Simulation summary

formula	space group	case	method	remark	result
HoMoB4	Pbam, #55	at 300 K	r2SCAN	-	κ_L along a in a single 100 nm grain 10 W/(m K); single-grain lattice thermal conductivity κ_l (b axis, 100 nm grain) 8.4 W/(m K); grain-interior phonon thermal conductivity parallel to c at 100 nm grain size 12 W/(m K)
Ba2CeBe2As4	C2/m, #12	-	r²SCAN+rVV10	-	barium electric field gradient (V_zz) -2.92 ×10²¹ V/m²; barium electric field gradient (EFG) asymmetry parameter 0.31; magnitude of the Ba quadrupole coupling constant 16.7 MHz; highest pure quadrupole resonance frequency of barium 8.47 MHz; beryllium electric field gradient (V_zz) 0.074 ×10²¹ V/m²; beryllium electric field gradient (EFG) asymmetry parameter 0.95
NbPtB	Cmcm	-	r2SCAN	-	niobium electric field gradient (V_zz) 1.68 ×10²¹ V/m²; niobium electric field gradient (EFG) asymmetry parameter 0.11; magnitude of the Nb quadrupole coupling constant 13.0 MHz; highest pure quadrupole resonance frequency of niobium 2.17 MHz
Sc12Ni6Au	Im-3, #204	-	r2SCAN	-	Sc 3d PDOS per atom integrated over occupied states 1.9; Sc 3d-band center vs. E_F (occupied states) -1.45 eV; Ni 3d PDOS per atom integrated over occupied states 8.9; Ni 3d-band center vs. E_F (occupied states) -2.23 eV; Au 5d PDOS per atom integrated over occupied states 9.5; Au 5d-band center vs. E_F (occupied states) -4.79 eV
Na3CeBr6	R3	-	r²SCAN+U	-	energy above the convex hull 16 meV/atom; volumetric mass density 3.55 g/cc
Y2O2(CN2)	P6_3/mmc, #194	mobile electrons	r²SCAN with spin–orbit coupling	-	600 K Seebeck coefficient when doped to 1e+18 carriers per cubic centimeter -579 μV K⁻¹; 600 K Seebeck coefficient when doped to 1e+19 carriers per cubic centimeter -383 μV K⁻¹; 600 K Seebeck coefficient when doped to 1e+20 carriers per cubic centimeter -201 μV K⁻¹; 600 K Seebeck coefficient when doped to 1e+21 carriers per cubic centimeter -98 μV K⁻¹
AuSbO4	C2/c, #15	-	HSE06	-	calculated E_g (direct) 3.83 eV; calculated E_g^SOC 3.67 eV; calculated min. direct gap (incl. SOC) 3.71 eV
Li2AgOsCl8	P-1, #2	-	r²SCAN+rVV10	-	minimum osmium–chlorine bond distance d_min 2.30 Å; minimum lithium–chlorine bond distance d_min 2.33 Å; minimum silver–chlorine bond distance d_min 2.45 Å
C10H10F2O6	P-1, #2	-	r²SCAN+rVV10	-	C 2p PDOS per atom integrated over occupied states 2.5; C 2p-band center vs. VBM (occupied states) -5.04 eV; H 1s PDOS per atom integrated over occupied states 0.7; H 1s-band center vs. VBM (occupied states) -4.75 eV; O 2p PDOS per atom integrated over occupied states 4.5; O 2p-band center vs. VBM (occupied states) -3.84 eV
CaFe2O4-type SrY2O4	-	-	r2SCAN	-	rms atomic displacement of strontium per Cartesian direction at 0 K 0.040 Å; rms atomic displacement of yttrium per Cartesian direction at 0 K 0.034 Å; rms atomic displacement of oxygen per Cartesian direction at 0 K 0.058 Å
CaMgCu2Ga2	P-3m1, #164	-	r2SCAN	-	Cu 3d PDOS per atom integrated over occupied states 9.7; Cu 3d-band center vs. E_F (occupied states) -3.39 eV; Ga 4s PDOS per atom integrated over occupied states 1.5; Ga 4s-band center vs. E_F (occupied states) -6.41 eV; Ga 4p PDOS per atom integrated over occupied states 3.1; Ga 4p-band center vs. E_F (occupied states) -2.51 eV
BiCd2O2(AsO4)	Cmc21	-	r2SCAN	-	energy above the convex hull 0.0 meV/atom; cohesion energy 3.84 eV atom⁻¹; volumetric mass density 7.09 g/cc; ΔH_f (incl. SOC) -1.366 eV atom⁻¹
(310)-oriented Ba4LaSbSe4 surface	I4/m, #87	-	r2SCAN	-	specific surface energy 0.4 J/m²
V2MoCrN4	P-6m2, #187	-	PBEsol	-	B_0 363 GPa
(001)-oriented BiCuSe2 surface	Pnma, #62	terminated by Se over Cu	r²SCAN+rVV10	-	specific surface energy 0.3 J/m²
La2YRh4Sb3	P-4m2	neutral Rh interstitial, 30-atom cell	r²SCAN+D3(BJ)	-	electronic density of states near the Fermi level (within about 0.4 eV) 0.635 states/eV per atom
LaSbO4	P2_1/c, #14	native Sb interstitial	HSE06	further charges may be stable	trap level E_t − E_v (+5/+3) 1.84 eV; trap depth E_c − E_t (+5/+3) 3.12 eV; trap level E_t − E_v (+3/+1) 3.67 eV; trap depth E_c − E_t (+3/+1) 1.29 eV
Lu5Rh4Ge10	P4/mbm, #127	-	r2SCAN	-	density of states at the Fermi level 0.34 per eV per atom
Ba2SiSe2S2	P2_1/m, #11	-	r²SCAN+rVV10 and r²SCAN	-	α_h 3.51; hole polaron binding energy 83 meV; average LO phonon energy 22 meV
Eu2BN2Cl	R-3m, #166	-	r2SCAN	-	mean atomic volume 20 Å^3/atom
CuInZrSe3	Cmcm, #63	native Se interstitial, in the growth that favours it most	r²SCAN with HSE06 band edges	further charges may be stable	E_form at the VBM (q = 0) 2.35 eV; E_form at the VBM (q = -1) 3.30 eV; E_form at the VBM (q = -2) 3.90 eV
Co5Os11	P4/mmm	-	r2SCAN	-	volumetric mass density 19.12 g/cc; E_compound − E_competing phases 262 meV/atom; cohesion energy 6.80 eV atom⁻¹; DOS at the Fermi level 0.76 per eV per atom
DyNiAl	P-62m, #189	-	r2SCAN	-	formation enthalpy -0.6 eV atom⁻¹
AlV2F9	P-3m1	-	HSE06	-	calculated E_g (direct) 3.71 eV